formula & space group & method & remark & result \\
\hline
monoclinic Ga$_3$Zn$_8$Ba$_3$ & C2/m & DFT-r2SCAN & - & energy above the convex hull 91 meV per atom; energy of cohesion 2.15 eV atom⁻¹; DOS at the Fermi level 0.39 per eV per atom; band-structure Sommerfeld coefficient γ$_{band}$ 12.9 mJ/(mol K²); volumetric mass density 6.02 g cm⁻³ \\
BaAg2P4 & Fddd & DFT-r2SCAN & - & energy above the convex hull 34 meV per atom; energy of cohesion 3.51 eV atom⁻¹; DOS at the Fermi level 0.08 per eV per atom; band-structure Sommerfeld coefficient γ$_{band}$ 1.33 mJ/(mol K²); volumetric mass density 5.17 g cm⁻³ \\
G-phase Ni$_{16}$Mg$_6$Ge$_7$ & - & DFT-r2SCAN & - & energy above the convex hull 0.0 meV per atom; energy of cohesion 4.21 eV atom⁻¹; DOS at the Fermi level 0.65 per eV per atom; band-structure Sommerfeld coefficient γ$_{band}$ 44.4 mJ/(mol K²); volumetric mass density 7.08 g cm⁻³ \\
orthorhombic SnNi$_2$Er$_6$ & Immm & DFT-r2SCAN & 4f levels left out & energy above the convex hull 32 meV per atom; DOS at the Fermi level 0.77 per eV per atom; band-structure Sommerfeld coefficient γ$_{band}$ 16.38 mJ/(mol K²); volumetric mass density 9.38 g cm⁻³; formation enthalpy with spin-orbit coupling -0.453 eV atom⁻¹ \\
rhombohedral Ag$_7$Pd$_2$Ba$_3$ & R-3m & DFT-r2SCAN & - & energy above the convex hull 90 meV per atom; energy of cohesion 3.10 eV atom⁻¹; DOS at the Fermi level 0.52 per eV per atom; band-structure Sommerfeld coefficient γ$_{band}$ 14.6 mJ/(mol K²); volumetric mass density 8.18 g cm⁻³ \\
tetragonal In$_3$Pt$_{12}$Ge & P4/mmm & DFT-r2SCAN & - & energy above the convex hull 25 meV per atom; energy of cohesion 5.34 eV atom⁻¹; DOS at the Fermi level 0.68 per eV per atom; band-structure Sommerfeld coefficient γ$_{band}$ 25.8 mJ/(mol K²); volumetric mass density 17.98 g cm⁻³; formation enthalpy with spin-orbit coupling -0.359 eV atom⁻¹ \\
hexagonal Bi$_3$CuTi$_5$ & P6$_3$/mcm & DFT-r2SCAN & - & energy above the convex hull 16 meV per atom; energy of cohesion 4.01 eV atom⁻¹; DOS at the Fermi level 0.55 per eV per atom; band-structure Sommerfeld coefficient γ$_{band}$ 11.70 mJ/(mol K²); volumetric mass density 9.18 g cm⁻³; formation enthalpy with spin-orbit coupling -0.180 eV atom⁻¹ \\
cubic IrRhCo$_4$ & F-43m & DFT-r2SCAN & - & energy above the convex hull 1 meV per atom; energy of cohesion 5.26 eV atom⁻¹; DOS at the Fermi level 0.61 per eV per atom; band-structure Sommerfeld coefficient γ$_{band}$ 8.64 mJ/(mol K²); volumetric mass density 12.22 g cm⁻³; formation enthalpy with spin-orbit coupling -0.010 eV atom⁻¹ \\
LaHfPd4Al2 & P-6m2 & DFT-r2SCAN & - & energy above the convex hull 31 meV per atom; energy of cohesion 5.07 eV atom⁻¹; DOS at the Fermi level 0.68 per eV per atom; band-structure Sommerfeld coefficient γ$_{band}$ 12.88 mJ/(mol K²); volumetric mass density 8.83 g cm⁻³; formation enthalpy with spin-orbit coupling -0.839 eV atom⁻¹ \\
tetragonal Zn$_9$Ni$_2$Ca & I4$_1$/amd & DFT-r2SCAN & - & energy above the convex hull 21 meV per atom; energy of cohesion 2.30 eV atom⁻¹; DOS at the Fermi level 0.57 per eV per atom; band-structure Sommerfeld coefficient γ$_{band}$ 16.1 mJ/(mol K²); volumetric mass density 7.00 g cm⁻³ \\
Sr3Pd4Sn2 & C2/m & DFT-r2SCAN & - & energy above the convex hull 17 meV per atom; energy of cohesion 3.90 eV atom⁻¹; DOS at the Fermi level 0.54 per eV per atom; band-structure Sommerfeld coefficient γ$_{band}$ 11.43 mJ/(mol K²); volumetric mass density 6.82 g cm⁻³; formation enthalpy with spin-orbit coupling -0.748 eV atom⁻¹ \\
orthorhombic Au$_2$IrTi$_2$ & Cmmm & DFT-r2SCAN & - & energy above the convex hull 93 meV per atom; energy of cohesion 5.25 eV atom⁻¹; DOS at the Fermi level 0.69 per eV per atom; band-structure Sommerfeld coefficient γ$_{band}$ 8.15 mJ/(mol K²); volumetric mass density 13.64 g cm⁻³; formation enthalpy with spin-orbit coupling -0.590 eV atom⁻¹ \\
tetragonal Cu$_5$Mg$_3$ & P4/mmm & DFT-r2SCAN & - & energy above the convex hull 88 meV per atom; energy of cohesion 3.11 eV atom⁻¹; DOS at the Fermi level 0.29 per eV per atom; band-structure Sommerfeld coefficient γ$_{band}$ 5.52 mJ/(mol K²); volumetric mass density 5.72 g cm⁻³ \\
tetragonal ZnPt$_4$Nb$_5$ & P4/mmm & DFT-r2SCAN & - & energy above the convex hull 36 meV per atom; energy of cohesion 6.22 eV atom⁻¹; DOS at the Fermi level 0.52 per eV per atom; band-structure Sommerfeld coefficient γ$_{band}$ 12.3 mJ/(mol K²); volumetric mass density 13.53 g cm⁻³; formation enthalpy with spin-orbit coupling -0.582 eV atom⁻¹ \\
orthorhombic MoW$_5$ & Cmmm & DFT-r2SCAN & - & energy above the convex hull 8 meV per atom; energy of cohesion 7.57 eV atom⁻¹; DOS at the Fermi level 0.39 per eV per atom; band-structure Sommerfeld coefficient γ$_{band}$ 5.46 mJ/(mol K²); volumetric mass density 17.71 g cm⁻³; formation enthalpy with spin-orbit coupling 0.008 eV atom⁻¹ \\
Zr3Ag2Al7 & R-3m & DFT-r2SCAN & - & energy above the convex hull 81 meV per atom; energy of cohesion 4.39 eV atom⁻¹; DOS at the Fermi level 0.32 per eV per atom; band-structure Sommerfeld coefficient γ$_{band}$ 9.0 mJ/(mol K²); volumetric mass density 5.39 g cm⁻³ \\
cubic GaCo$_4$Zr & F-43m & DFT-r2SCAN & - & energy above the convex hull 91 meV per atom; energy of cohesion 4.77 eV atom⁻¹; DOS at the Fermi level 1.41 per eV per atom; band-structure Sommerfeld coefficient γ$_{band}$ 19.92 mJ/(mol K²); volumetric mass density 8.35 g cm⁻³ \\
tetragonal Ga$_4$PtBa$_4$ & P4$_2$/nmc & DFT-r2SCAN & - & energy above the convex hull 68 meV per atom; energy of cohesion 3.36 eV atom⁻¹; DOS at the Fermi level 0.24 per eV per atom; band-structure Sommerfeld coefficient γ$_{band}$ 5.04 mJ/(mol K²); volumetric mass density 5.80 g cm⁻³; formation enthalpy with spin-orbit coupling -0.556 eV atom⁻¹ \\
Cs2PaW3O12 & R-3m & DFT-r2SCAN & - & energy above the convex hull 24 meV per atom; energy of cohesion 6.30 eV atom⁻¹; DOS at the Fermi level 0.37 per eV per atom; band-structure Sommerfeld coefficient γ$_{band}$ 15.8 mJ/(mol K²); volumetric mass density 6.95 g cm⁻³; formation enthalpy with spin-orbit coupling -2.647 eV atom⁻¹ \\
monoclinic Zr$_5$O$_2$ & C2/c & DFT-r2SCAN & - & energy above the convex hull 6 meV per atom; energy of cohesion 6.59 eV atom⁻¹; DOS at the Fermi level 0.34 per eV per atom; band-structure Sommerfeld coefficient γ$_{band}$ 5.60 mJ/(mol K²); volumetric mass density 6.77 g cm⁻³ \\
orthorhombic Sn$_2$InPt$_2$RuY$_3$ & Amm2 & DFT-r2SCAN & - & energy above the convex hull 0.0 meV per atom; energy of cohesion 5.31 eV atom⁻¹; DOS at the Fermi level 0.70 per eV per atom; band-structure Sommerfeld coefficient γ$_{band}$ 14.94 mJ/(mol K²); volumetric mass density 9.56 g cm⁻³; formation enthalpy with spin-orbit coupling -0.975 eV atom⁻¹ \\
Ti3Co2Rh & P4/mmm & DFT-r2SCAN & - & energy above the convex hull 0.0 meV per atom; energy of cohesion 5.37 eV atom⁻¹; DOS at the Fermi level 0.72 per eV per atom; band-structure Sommerfeld coefficient γ$_{band}$ 10.14 mJ/(mol K²); volumetric mass density 7.29 g cm⁻³ \\
orthorhombic MnSc$_3$B$_7$ & Cmcm & DFT-r2SCAN & - & energy above the convex hull 8 meV per atom; energy of cohesion 6.15 eV atom⁻¹; DOS at the Fermi level 0.30 per eV per atom; band-structure Sommerfeld coefficient γ$_{band}$ 7.7 mJ/(mol K²); volumetric mass density 4.09 g cm⁻³ \\
trigonal AuAgPtBa$_6$ & P-31c & DFT-r2SCAN & - & energy above the convex hull 17 meV per atom; energy of cohesion 3.18 eV atom⁻¹; DOS at the Fermi level 0.51 per eV per atom; band-structure Sommerfeld coefficient γ$_{band}$ 10.71 mJ/(mol K²); volumetric mass density 5.10 g cm⁻³; formation enthalpy with spin-orbit coupling -0.471 eV atom⁻¹ \\